First-principles data

When Tb4Ga2O9 [P21/c] is calculated with DFT-r2SCAN, the calculated density is 7.19 g/cm^3 and the ΔE vs. competing phases is 43 meV per atom.